Computed values

* Ni12Ga4B in Im-3m: r²SCAN volume of the unit cell 369.2 Å³, number of formula units Z 2, volume per atom 10.86 Å³
* Mg2AgInSe4 in #8: r²SCAN cell volume (Z = 2) 434.1 Å³